First-principles data

When a sheet of arsenious oxide (space group P2$_1$) (1 layer) is calculated with MACE-MPA-0+D3(BJ) (machine-learned potential), the cleavage energy is 0.4 J/m².
We ran rev-vdW-DF2 on a sheet of AlLiP$_2$S$_6$ (space group C2/c) (2 layers) and found that its cleavage energy is 0.3 J/m².
When a sheet of HfS$_3$Se$_3$Zr$_2$ (space group R3) (3 layers) is calculated with r2SCAN+D3(BJ), the cleavage energy is 0.4 J/m².
When a sheet of BrRhTe (space group C2/m) (2 layers) is calculated with PET-OMAD-S+D3(BJ) (machine-learned potential), the cleavage energy is 0.8 J/m².
We ran r2SCAN+D3(BJ) on a sheet of GaIn$_7$S$_3$Se$_5$ (space group Pm) (2 layers) and found that its cleavage energy is 0.3 J/m².
When a sheet of YFBr2 (space group P63/mmc) (1 layer) is calculated with r2SCAN+D3(BJ), the cleavage energy is 0.2 J/m².
We ran HSE06+D3 on a sheet of Mo$_3$S$_5$Te (space group Cm) (1 layer) and found that its cleavage energy is 0.3 J/m².
When a sheet of magnesium diiodide (space group R$\bar{3}$m) (3 layers) is calculated with r2SCAN+D3(BJ), the cleavage energy is 0.2 J/m².
We ran r2SCAN+D3(BJ) on a sheet of Bi$_5$S$_4$SbTe$_5$ (space group Cm) (2 layers) and found that its cleavage energy is 0.3 J/m².
We ran rVV10 on a sheet of As$_3$BiS$_6$ (space group P2$_1$/m) (1 layer) and found that its cleavage energy is 0.6 J/m².
When a sheet of MnS2O6F2 (space group P-3) (1 layer) is calculated with MACE-MPA-0+D3(BJ) (machine-learned potential), the cleavage energy is 0.2 J/m².
When a sheet of I$_6$InLu (space group C2) (2 layers) is calculated with r2SCAN+D3(BJ), the cleavage energy is 0.2 J/m².
We ran r2SCAN+D3(BJ) on a sheet of PtS$_2$Se$_4$Ta$_2$ (space group C2/m) (1 layer) and found that its cleavage energy is 0.4 J/m².
We ran r2SCAN+D3(BJ) on a sheet of Ga$_3$In$_3$SSe$_5$ (space group Cm) (2 layers) and found that its cleavage energy is 0.3 J/m².
When a sheet of CoH$_2$O$_2$ (space group P$\bar{3}$m1) (2 layers) is calculated with r2SCAN+rVV10, the cleavage energy is 0.7 J/m².
We ran rVV10 on a sheet of BrClZr (space group R3m) (4 layers) and found that its cleavage energy is 0.4 J/m².
When a sheet of Hf3Zr2SSe9 (space group Cm) (2 layers) is calculated with rVV10, the cleavage energy is 0.4 J/m².
We ran r2SCAN+D3(BJ) on a sheet of AsP (space group P3m1) (4 layers) and found that its cleavage energy is 0.4 J/m².
When a sheet of Bi$_2$Sb$_4$SeTe$_8$ (space group Cm) (2 layers) is calculated with rVV10, the cleavage energy is 0.4 J/m².
We ran rev-vdW-DF2 on a sheet of Po3Bi2 (space group R-3m) (3 layers) and found that its cleavage energy is 0.4 J/m².
We ran HSE06+D3 on a sheet of Bi$_2$CaS$_4$ (space group R$\bar{3}$m) (1 layer) and found that its cleavage energy is 0.2 J/m².
When a sheet of platinum ditelluride (space group P6$_3$mc) (2 layers) is calculated with r2SCAN+D3(BJ), the cleavage energy is 0.5 J/m².
We ran r2SCAN+D3(BJ) on a sheet of CdCl2-type nickel(IV) oxide (4 layers) and found that its cleavage energy is 0.4 J/m².
When a sheet of Bi$_2$BrClO$_2$ (space group P4mm) (2 layers) is calculated with r2SCAN+D3(BJ), the cleavage energy is 0.4 J/m².